* tetragonal Sr2GeSiN4 [I-4], cell parameters taken from Ca2GeSiN4: HSE06 theoretical lowest direct bandgap 5.329 eV
* monoclinic BaNa2GeSSe3 [Cm]: HSE06 theoretical lowest direct bandgap 2.799 eV, hole effective mass mh* harmonically averaged over directions 0.984 m0
* triclinic C16H12O2Se9 [P-1]: DD-PBE0 theoretical lowest direct bandgap 2.511 eV
* MgGeP2 [P-4m2]: HSE06 theoretical lowest direct bandgap 1.120 eV; vs measured: MgGeP2 (sphalerite, F-43m): band gap = 2.0 eV
* Zr3N4 [R-3m]: SCAN0 theoretical lowest direct bandgap 3.049 eV; vs measured: Zr3N4 (cubic Th3P4 type, I-43d): band gap = 1.6 eV (direct; spectroscopy combined with theory, soft X-ray spectroscopy)
* CaIn2Te4 [I422], -4.5% biaxial strain in the (001) plane, other dimensions held: HSEsol theoretical lowest direct bandgap 1.472 eV
* CsNaCl2 [P4/nmm]: PBEsol theoretical lowest direct bandgap 4.817 eV
* orthorhombic SrN6 [Fddd]: PBEsol theoretical lowest direct bandgap 3.671 eV
* monoclinic NaAlSe2 (001) [C2/m], d_slab = 16.9 Å: HSE06 theoretical lowest direct bandgap 3.694 eV
* rhombohedral K4HgSb2 [R-3m]: DD-r2SCANH theoretical lowest direct bandgap 1.980 eV
* orthorhombic InGa3P2Sb2 [Cmm2]: B3PW91 theoretical lowest direct bandgap 0.814 eV
* monoclinic CuZnAlSe3 [Cm]: B3LYP theoretical lowest direct bandgap 2.108 eV